crystal; symmetry; theory; result
Ti6Ge2Sb; P-62m, No. 189; r2SCAN meta-GGA; "energy above hull 81 meV/atom; cohesive energy 4.83 eV/atom; states at Fermi level 0.45 per eV per atom; unenhanced Sommerfeld coefficient 9.54 mJ/(mol K²); density 5.95 g/cm³; formation energy with spin-orbit coupling -0.559 eV/atom"
Rh4AgZn5; P4/mmm, No. 123; r2SCAN meta-GGA; "energy above hull 23 meV/atom; cohesive energy 3.58 eV/atom; states at Fermi level 0.34 per eV per atom; unenhanced Sommerfeld coefficient 8.1 mJ/(mol K²); density 10.25 g/cm³"
BaPdAg2In4; R-3m, No. 166; r2SCAN meta-GGA; "energy above hull 86 meV/atom; cohesive energy 3.04 eV/atom; states at Fermi level 0.40 per eV per atom; unenhanced Sommerfeld coefficient 7.52 mJ/(mol K²); density 7.73 g/cm³"
ZrH2S; Pmmn; r2SCAN meta-GGA; "energy above hull 86 meV/atom; cohesive energy 4.27 eV/atom; states at Fermi level 0.008 per eV per atom; unenhanced Sommerfeld coefficient 0.076 mJ/(mol K²); density 4.71 g/cm³"
KCaPu2Br8; P2/m, No. 10; r2SCAN+rVV10; "energy above hull 49 meV/atom; cohesive energy 3.87 eV/atom; states at Fermi level 0.43 per eV per atom; unenhanced Sommerfeld coefficient 12.2 mJ/(mol K²); density 4.73 g/cm³; formation energy with spin-orbit coupling -1.954 eV/atom"
Nb2Co3Pt2; C2/m, No. 12; r2SCAN meta-GGA; "energy above hull 88 meV/atom; cohesive energy 5.80 eV/atom; states at Fermi level 0.65 per eV per atom; unenhanced Sommerfeld coefficient 10.64 mJ/(mol K²); density 12.83 g/cm³; formation energy with spin-orbit coupling -0.315 eV/atom"
Ca3ZrPd4; P4/mmm, No. 123; r2SCAN meta-GGA; "energy above hull 12 meV/atom; cohesive energy 4.22 eV/atom; states at Fermi level 0.44 per eV per atom; unenhanced Sommerfeld coefficient 8.32 mJ/(mol K²); density 6.30 g/cm³"
Ni3Zn; Cmmm, No. 65; r2SCAN meta-GGA; "energy above hull 29 meV/atom; cohesive energy 3.96 eV/atom; states at Fermi level 0.76 per eV per atom; unenhanced Sommerfeld coefficient 7.20 mJ/(mol K²); density 9.11 g/cm³"
Zr2Ni12P7; P-6; r2SCAN meta-GGA; "energy above hull 1 meV/atom; cohesive energy 5.11 eV/atom; states at Fermi level 0.35 per eV per atom; unenhanced Sommerfeld coefficient 17.2 mJ/(mol K²); density 7.42 g/cm³"
ScNbNi4Al2; P4/mmm; r2SCAN meta-GGA; "energy above hull 0.0 meV/atom; cohesive energy 5.09 eV/atom; states at Fermi level 0.68 per eV per atom; unenhanced Sommerfeld coefficient 12.72 mJ/(mol K²); density 6.60 g/cm³"
NiPd2Pt9; P4/mmm, No. 123; r2SCAN meta-GGA; "energy above hull 1 meV/atom; cohesive energy 5.39 eV/atom; states at Fermi level 1.37 per eV per atom; unenhanced Sommerfeld coefficient 38.8 mJ/(mol K²); density 18.84 g/cm³; formation energy with spin-orbit coupling -0.052 eV/atom"
TiPtCuIn; F-43m; r2SCAN meta-GGA; "energy above hull 27 meV/atom; cohesive energy 4.70 eV/atom; states at Fermi level 0.40 per eV per atom; unenhanced Sommerfeld coefficient 3.76 mJ/(mol K²); density 11.06 g/cm³; formation energy with spin-orbit coupling -0.526 eV/atom"
Nb2Rh9Ga; P4/mmm, No. 123; r2SCAN meta-GGA; "energy above hull 8 meV/atom; cohesive energy 5.89 eV/atom; states at Fermi level 0.64 per eV per atom; unenhanced Sommerfeld coefficient 18.0 mJ/(mol K²); density 11.47 g/cm³"
Sr3Au4Ga4; Immm, No. 71; r2SCAN meta-GGA; "energy above hull 8 meV/atom; cohesive energy 3.45 eV/atom; states at Fermi level 0.51 per eV per atom; unenhanced Sommerfeld coefficient 13.1 mJ/(mol K²); density 8.47 g/cm³; formation energy with spin-orbit coupling -0.696 eV/atom"
Ti6PtAu; Pm-3, No. 200; r2SCAN meta-GGA; "energy above hull 2 meV/atom; cohesive energy 5.19 eV/atom; states at Fermi level 0.74 per eV per atom; unenhanced Sommerfeld coefficient 14.00 mJ/(mol K²); density 8.71 g/cm³; formation energy with spin-orbit coupling -0.561 eV/atom"
Sc3Pd12Ga; P4/mmm, No. 123; r2SCAN meta-GGA; "energy above hull 11 meV/atom; cohesive energy 4.77 eV/atom; states at Fermi level 0.66 per eV per atom; unenhanced Sommerfeld coefficient 24.8 mJ/(mol K²); density 9.96 g/cm³"